DFT results

According to r²SCAN, Ba6Ti4Nb4O19 (Fmm2) has a magnetic moment per formula unit of 0.00 μB.
According to r²SCAN, Sr3SiO5 (I4/mcm) has a total spin moment per formula unit of 0.00 μB.
At the r2SCAN+rVV10 level, CsGdZnTe3 (Cmcm) shows a total spin moment of 0.00 μB/formula unit.
According to r²SCAN, Th2IrGe4 (Amm2) has a M_tot per f.u. of 0.00 μB.